DFT results

Calculations on ordered Ta0.5Nb0.5W0.5Mo0.5 in Cmmm with PET-MAD-S 1.6 (machine-learned potential) yield an energy per atom referenced to the P4mm atomic arrangement of 0.614 meV per atom.